## KCd4As3 (R-3m), neutral As-on-Cd antisite (4-fold site), 32-atom cell
r2SCAN meta-GGA results
average nearest-neighbor outward relaxation at the defect site: -0.071 Å
maximum host-atom displacement: 0.204 Å

## In<sub>3</sub>Se<sub>2</sub>S<sub>2</sub> (R3m, no. 160), neutral vacancy on the In sublattice (site 2 of 4), calculated in a cell of 28 atoms
r2SCAN meta-GGA results
average nearest-neighbor outward relaxation at the defect site: -0.046 Å
maximum host-atom displacement: 0.258 Å

## LiAgAl2Se4 (I-4), neutral Ag-on-Al antisite (site 1 of 2), 32-atom cell
r2SCAN meta-GGA results
average nearest-neighbor outward relaxation at the defect site: 0.183 Å
maximum host-atom displacement: 0.190 Å

## Pt<sub>7</sub>Ba<sub>3</sub>B<sub>2</sub> (C2/m, no. 12), neutral vacancy on the Pt sublattice (13-fold site), calculated in a cell of 36 atoms
r2SCAN meta-GGA results
remark: doubtful: a label or description may not fit the structure that was computed
average nearest-neighbor outward relaxation at the defect site: 0.092 Å

## B<sub>4</sub>PAs<sub>2</sub>Sb (R3m, no. 160), neutral B-on-Sb antisite, calculated in a cell of 32 atoms
r2SCAN meta-GGA results
average nearest-neighbor outward relaxation at the defect site: -0.349 Å
maximum host-atom displacement: 0.351 Å

## Pb<sub>3</sub>Sr<sub>5</sub>F (Fmmm, no. 69), neutral vacancy on the Pb sublattice (9-fold site), calculated in a cell of 36 atoms
r2SCAN meta-GGA results
average nearest-neighbor outward relaxation at the defect site: 0.039 Å
maximum host-atom displacement: 0.276 Å

## ordered Ga<sub>0.5</sub>Al<sub>0.5</sub>As (Pm, no. 6), neutral vacancy on the Ga sublattice (site 1 of 3), calculated in a cell of 48 atoms
r2SCAN meta-GGA results
average nearest-neighbor outward relaxation at the defect site: -0.136 Å
maximum host-atom displacement: 0.148 Å

## ordered W<sub>0.8</sub>Mo<sub>0.2</sub>Si<sub>2</sub> (Immm, no. 71), neutral Mo-on-W antisite (site 1 of 2), calculated in a cell of 30 atoms
r2SCAN meta-GGA results
average nearest-neighbor outward relaxation at the defect site: -0.002 Å
maximum host-atom displacement: 0.003 Å

## Al<sub>7</sub>Cu (P1, no. 1), neutral vacancy on the Al sublattice (next to 11 Al and 1 Cu), calculated in a cell of 32 atoms
r2SCAN meta-GGA results
average nearest-neighbor outward relaxation at the defect site: -0.041 Å
maximum host-atom displacement: 0.133 Å

## PtRh<sub>2</sub>Mg (P4/mmm, no. 123), neutral vacancy on the Mg sublattice, calculated in a cell of 32 atoms
r2SCAN meta-GGA results
average nearest-neighbor outward relaxation at the defect site: -0.063 Å
maximum host-atom displacement: 0.080 Å

## LiBa3Nb2O9 (P-3m1), neutral Li-on-Ba antisite (site 1 of 2), 45-atom cell
r2SCAN meta-GGA results
average nearest-neighbor outward relaxation at the defect site: 0.036 Å
maximum host-atom displacement: 0.266 Å

## LiSb<sub>3</sub>O<sub>8</sub> (P2<sub>1</sub>/c, no. 14), neutral vacancy on the O sublattice (site 1 of 4), calculated in a cell of 48 atoms
r2SCAN meta-GGA results
average nearest-neighbor outward relaxation at the defect site: 0.002 Å
maximum host-atom displacement: 0.395 Å

## ordered Cs<sub>0.5</sub>Rb<sub>0.5</sub>H (Cmmm, no. 65), neutral Cs-on-Rb antisite, +1.2% biaxial strain in the (110) plane, 32-atom supercell
GGA-PBEsol results
average nearest-neighbor outward relaxation at the defect site: 0.048 Å
maximum host-atom displacement: 0.051 Å

## Cu<sub>2</sub>Pd<sub>5</sub>Hf (C2/m, no. 12), neutral vacancy on the Cu sublattice, calculated in a cell of 32 atoms
r2SCAN meta-GGA results
average nearest-neighbor outward relaxation at the defect site: -0.021 Å
maximum host-atom displacement: 0.050 Å

## AlIn<sub>2</sub>AsSb<sub>2</sub> (P3m1, no. 156), neutral Al-on-Sb antisite (site 3 of 4), calculated in a cell of 36 atoms
r2SCAN meta-GGA results
average nearest-neighbor outward relaxation at the defect site: -0.122 Å
maximum host-atom displacement: 0.245 Å

## Hf<sub>6</sub>ScN<sub>8</sub> (Fm-3m, no. 225), neutral vacancy on the N sublattice (5-fold site), calculated in a cell of 60 atoms
r2SCAN meta-GGA results
average nearest-neighbor outward relaxation at the defect site: 0.098 Å
maximum host-atom displacement: 0.124 Å